Calculated properties

Compound & Space group & Method & Pressure coefficient of the band gap dE_g/dP [meV/GPa] & Calculated bandgap volume deformation potential α_V [eV] & Calculated logarithmic volume derivative of the minimum direct bandgap [eV] & Incompressibility K [GPa] \\
\hline
Ba4Sb2O & I4mm & r2SCAN+rVV10 & -50.7 & 1.87 & 1.87 & 36.8 \\